DFT results

1. I3 In1 Sr1 [#63]: the RPA on a reaction (on r²SCAN's orbitals) ΔE (RPA) for loss of iodine as the elemental solid 1.06 eV per I atom